Computed values

compound	symmetry	theory	result
Mn4CuAl5	P4/mmm	MACE-MPA-0 (machine-learned potential)	unit-cell volume 132.6 Å³; number of formula units Z 1
cubic lead(II) oxide	Fm-3m	DFT-HSE06	unit cell volume (8 atoms) 141.1 Å³